According to r²SCAN, B2La3N3Pt2 (I4/mmm) has a mean Bader charge (La) of 1.77 e, a mean Bader charge (Pt) of -0.65 e, a mean Bader charge (B) of 0.97 e and a mean Bader charge (N) of -1.99 e.
According to HSE, As2NiO6Tl2 (P-1) has a theoretical band gap of 3.28 eV.
At the r²SCAN level, Pd9Al2Sb (P4/mmm) shows a reflectance (450 nm) of 63 %, a reflectance (550 nm) of 63 %, a reflectance (633 nm) of 64 % and a reflectance (650 nm) of 64 %.
At the r²SCAN level, AsNiSn (Pmn21) shows a field gradient Vzz (Ni) of -2.89 ×10²¹ V/m², a field gradient's asymmetry (Ni) of 0.51, a quadrupole coupling size (Ni) of 11.3 MHz, a highest NQR line (Ni) of 5.89 MHz, a field gradient Vzz (Sn) of -11.6 ×10²¹ V/m² and a field gradient's asymmetry (Sn) of 0.05.